hexagonal lanthanum oxysulphide
functional: DFT-r2SCAN
static relative permittivity: 16.0

α-Sr2Cu(BO3)2
functional: r²SCAN and HSE06
static relative permittivity: 7.8

Fe1 Ge4 P4 (P1)
functional: DFT-r2SCAN
static relative permittivity: 20.1

B2PAs (I-42d)
functional: DFT-PBEsol
remark: doubtful
static relative permittivity: 9.8

Cd3TeO6 (P21/c)
functional: DFT-HSE06
static relative permittivity: 22.4

Ba2 O1 Te1 (P4/nmm), +1.5% [001]/[100] shear strain
functional: DFT-PBEsol
static relative permittivity: 17.3

At2 Br2 Cs2 Pb1 (I4/mmm), P = 1.5 GPa
functional: DFT-r2SCAN
static relative permittivity: 9.5

dibarium germanate (Ba2GeO4) (Pnma)
functional: DFT-r2SCAN
static relative permittivity: 10.7

silver aluminium telluride (AgAlTe2) (I-42d)
functional: DFT-r2SCAN
static relative permittivity: 9.5

Na3P3O6N3H3·H2O (C2)
functional: DFT-r2SCAN
static relative permittivity: 5.8

As1 Bi1 Mg2 P2 (P1)
functional: DFT-PBEsol
remark: doubtful
static relative permittivity: 22.4

Ge1 Hf5 N8 (R-3m)
functional: DFT-r2SCAN
remark: doubtful
static relative permittivity: 55.5

Cs2In2(Te4O10)(TeO3)2 (P-1)
functional: DFT-r2SCAN
static relative permittivity: 9.4

Mg6 O8 Sn1 (Fm-3m)
functional: DFT-r2SCAN
static relative permittivity: 9.7

Ba2 In1 Mo1 O6 (I4/mmm)
functional: r²SCAN+U and HSE06
static relative permittivity: 26.4

orthorhombic vanadia (Pmmn), +0.75% [010]/[100] shear strain
functional: DFT-r2SCAN
static relative permittivity: 16.6
measured: unstrained V2O5 (Pmmn): static permittivity = 14

clinopyroxene calcium magnesium disilicate
functional: PBE0
static relative permittivity: 8.1
measured: static permittivity = 8.3 (monoclinic C2/c, ceramic, at 8-12 GHz, corrected for porosity)

BeZn4Se4Te (Imm2)
functional: DFT-PBEsol
remark: doubtful
static relative permittivity: 10.3

zinc-blende cadmium(II) telluride (F-43m)
functional: DFT-HSE06
static relative permittivity: 10.3
measured: static permittivity = 10.6 (297 K, from infrared measurement)

Mo2 O8 Sm1 Tl1 (P4/nnc)
functional: DFT-r2SCAN
static relative permittivity: 14.4

Cs1 F1 H2 K1 Na1 (I4mm)
functional: r²SCAN+D3(BJ)
static relative permittivity: 8.9

Na3CaMg3AlF14 (R-3m)
functional: DFT-r2SCAN
static relative permittivity: 7.1

In1 Se3 Si1 (P-31m)
functional: r²SCAN and r²SCAN+rVV10
static relative permittivity: 13.2

H8NC3Cl (P21/c), +2.4% [010] uniaxial strain
functional: DFT-PBEsol
static relative permittivity: 4.1